Formula & Symmetry & Theory & Result \\
\hline
AlPo & P6₃/mmc, No. 194 & r²SCAN+rVV10 & hole effective mass mh* in the (001) plane 1.1 m_0; hole effective mass along [001] 0.11 m_0 \\
BSe & Fmm2, No. 42 & HSE06+BSE & median of the optical transition energies 5.872 eV \\